Calculated properties

Formula & Symmetry & Method & Result \\
\hline
Si5C3Ge2 & C2 & PET-OMAD-S (machine-learned potential) & cell volume V (Z = 2) 275.4 Å³ \\
Rb$_{3}$Fe$_{4}$P$_{4}$O$_{16}$ & P1 & r2SCAN meta-GGA & volume of the conventional unit cell 434.7 Å³; number of formula units Z 1 \\
ZnTaVO6 & P1 & DFT (PBEsol) & volume of the conventional unit cell (9 atoms) 128.0 Å³ \\
Ga$_{2}$Fe & Fddd & DFT (PBEsol) & unit cell volume (24 atoms) 311.0 Å³ \\
BaPTe$_{3}$ & P2$_{1}$/c & r2SCAN+rVV10 & unit-cell volume 700.2 Å³; number of atoms in the cell 20 \\
Hg$_{3}$As$_{2}$BrCl & P1 & r2SCAN+D3(BJ) & conventional cell volume 205.6 Å³; number of atoms in the cell 7 \\
In4AlP2N3 & Imm2 & r2SCAN meta-GGA & unit cell volume 359.6 Å³; number of atoms in the cell 20 \\
PbB$_{2}$Se$_{3}$S & C2 & DFT (PBEsol) & volume of the conventional unit cell 291.8 Å³; number of atoms in the cell 14; volume per atom 20.84 Å³ \\
FeCdF$_{5}$ & Immm & r2SCAN meta-GGA & volume of the conventional unit cell 202.4 Å³; number of atoms in the cell 14 \\
InTi$_{3}$ & I4/mmm & r2SCAN+D3(BJ)-ATM & volume of the unit cell (Z = 2) 142.2 Å³; volume per atom 17.77 Å³ \\
ScHf2Ir3 & P4/mmm & HISS & unit cell volume (6 atoms) 102.0 Å³ \\
GaBAsSb & Pmm2 & DFT-LDA & cell volume V 80.74 Å³; number of formula units Z 1 \\
zinc-blende SnGe & - & DFT-LDA & cell volume 222.3 Å³; number of formula units Z 4 \\
Mo$_{2}$TaB$_{2}$ & P4/mbm & DFT-LDA & cell volume V (Z = 2) 113.9 Å³ \\
AuAgNa$_{2}$Te$_{2}$ & Amm2 & DFT (PBEsol) & unit cell volume 1242 Å³; number of formula units Z 8; volume per atom 25.88 Å³ \\
Ta$_{3}$Ge$_{4}$Si$_{2}$ & C2 & rev-vdW-DF2 & cell volume V 286.7 Å³; number of atoms in the cell 18 \\